{"formula": "La3CoGa5", "sg": "P-62m", "xc": "DFT-r2SCAN", "energy above the ground-state hull [meV atom⁻¹]": 144, "cohesive energy per atom [eV/atom]": 3.97, "density of states at the Fermi level [per eV per atom]": 0.68, "γ_band [mJ/(mol K²)]": 14.40, "calculated density [g/cm3]": 6.91}
{"formula": "CoMn2Ti2S8", "sg": "C2/m", "xc": "DFT-r2SCAN", "energy above the ground-state hull [meV atom⁻¹]": 60, "cohesive energy per atom [eV/atom]": 4.48, "density of states at the Fermi level [per eV per atom]": 0.25, "γ_band [mJ/(mol K²)]": 7.7, "calculated density [g/cm3]": 3.79}
{"formula": "Ca3Zn4Ga4", "sg": "Immm", "xc": "DFT-r2SCAN", "energy above the ground-state hull [meV atom⁻¹]": 29, "cohesive energy per atom [eV/atom]": 2.56, "density of states at the Fermi level [per eV per atom]": 0.40, "γ_band [mJ/(mol K²)]": 10.4, "calculated density [g/cm3]": 4.88}
{"formula": "Mg2NiCu5", "sg": "P4/mmm", "xc": "DFT-r2SCAN", "energy above the ground-state hull [meV atom⁻¹]": 80, "cohesive energy per atom [eV/atom]": 3.47, "density of states at the Fermi level [per eV per atom]": 0.37, "γ_band [mJ/(mol K²)]": 6.88, "calculated density [g/cm3]": 6.95}